When rhombohedral TiHfScMgO₆ [R3, rhombohedral] is calculated with derived from the RPA on formation and cohesion (on r²SCAN's orbitals), the formation energy per O atom by the RPA is -5.71 eV.